Simulation summary

compound, space group, case, measured, functional, remark, result
SnSiGe2, P3m1, "In substituting for Sn (site 3 of 3), 1 in 9", -, PBE, doubtful: it includes the strain energy of another functional's geometry, substitution energy 0.34 eV
NiBrI, -, free-standing 2D crystal, -, PBE+U, doubtful, E_vac − E_CBM 3.65 eV
NbMo, Pm3̄m, -, "Nb0.5Mo0.5 (alloy, bcc, Im-3m): Debye temperature 380 K (calorimetric)", PET-OMAD-S (machine-learned potential), -, shear modulus (VRH average) 56.79 GPa; polycrystalline Young's modulus (Hill) 155.7 GPa; Poisson's ratio ν_H in the Hill approximation 0.371; longitudinal wave speed c_L in a polycrystal 5.365 km s⁻¹; polycrystalline transverse sound velocity 2.429 km s⁻¹; elastic Debye temperature θ_D 321.6 K
NbMnH₇, C2/c, -, -, r2SCAN, -, maximum local magnetic moment 3.63 μ_B; net magnetization 0.00 T; energy advantage of parallel spin alignment over the best alternative arrangement -55 meV per magnetic atom
Nb2OsB2, P4/mbm, -, -, r2SCAN, -, ρ 11.04 g/cc; E_hull (compound itself excluded from the hull) 38 meV per atom; E_coh 7.33 eV/atom; total DOS at the Fermi energy 0.44 per eV per atom
TaI2OF5, Cm, -, -, rev-vdW-DF2, -, net magnetic moment μ 0.00 μB per atom
LiAg₄As₂, R3̄m, -, -, r2SCAN, -, net magnetic moment μ 0.00 μB per atom
LiBeP, P4/nmm, -, -, diffusion Monte Carlo on cohesion (with LDA's fixed nodes), -, DMC cohesive energy 3.41 eV/atom